First-principles data

Crystal	Symmetry	Method	Result
AuZnKTe2	Cmme	r²SCAN+rVV10	unit cell volume 627.6 Å³; number of formula units Z 4
TiCu4In5	Cmmm	r²SCAN	cell volume 361.6 Å³; number of atoms in the cell 20
HfAg2BaS4	I222	r²SCAN	conventional cell volume 404.6 Å³; number of formula units Z 2
Ca2Rh4Ga3Ge	P-4m2	r²SCAN	cell volume 180.6 Å³; number of atoms in the cell 10; volume per atom 18.06 Å³
Sn2CuCo2Hf2Li	R3m	r²SCAN	conventional cell volume (hexagonal axes, Z = 3) 364.8 Å³
NbGe2	I4/mmm	optB88-vdW	conventional cell volume 103.0 Å³; number of formula units Z 2
MnK2IO6	I4/mmm	r²SCAN	cell volume V (20 atoms) 246.4 Å³; volume per atom 12.32 Å³
Hf7CaS12	C2/m	r²SCAN	unit cell volume 847.2 Å³; number of formula units Z 2
Si6C	R3m	GFN1-xTB (tight binding)	unit cell volume (hexagonal axes, 42 atoms) 793.0 Å³
TlAgTe	P4/nmm	MACE-MPA-0 (machine-learned potential)	unit cell volume 180.6 Å³; number of formula units Z 2
BiTeBr	P21/m	PET-MAD-S 1.6+D3(BJ) (machine-learned potential)	unit cell volume 213.4 Å³; number of formula units Z 2
Ti3MoN5	Cm	r²SCAN	unit-cell volume (Z = 2) 182.7 Å³